IrGdRb₂O₆ in Fm-3m
functional: r2SCAN
remark: With all its spins parallel, the crystal lies 30 meV per spin above this order in r2SCAN, which is far more than in the model. So its spins don't follow the model, and none of these values can be relied on
mean local plus induced spin moment per Gd atom: 5.66 μ_B

Li6IrO6 in R-3
functional: r2SCAN
mean local plus induced spin moment per Ir atom: 3 μ_B

Sr2La2Cr3MoO12 in C2/m
functional: r2SCAN
mean local plus induced spin moment per Mo atom: 0.83 μ_B

NbFeF₆ in P-1
functional: r2SCAN+U
mean local plus induced spin moment per Fe atom: 4 μ_B
mean local plus induced spin moment per Nb atom: 1 μ_B

SnCrTlCl₆ in P312
functional: r2SCAN+U+rVV10
mean local plus induced spin moment per Cr atom: 3 μ_B

TcAgKCl₆ in P-31c
functional: r2SCAN+rVV10
mean local plus induced spin moment per Tc atom: 3 μ_B

tungsten dioxide in P4₂/mnm
functional: r2SCAN
mean local plus induced spin moment per W atom: 1.99 μ_B

CoMgF₅ in Immm
functional: r2SCAN+U
mean local plus induced spin moment per Co atom: 4 μ_B

Sc₆BBi₂ in Fm-3m
functional: r2SCAN
mean local plus induced spin moment per Sc atom: 0.72 μ_B

CoTaTi in Fmmm
functional: r2SCAN
mean local plus induced spin moment per Ti atom: 0.20 μ_B

PtMn₂BiO₈ in Cmmm
functional: r2SCAN
mean local plus induced spin moment per Mn atom: 3.48 μ_B

CrLiPO₄ in P2₁/m
functional: r2SCAN+U
mean local plus induced spin moment per Cr atom: 4 μ_B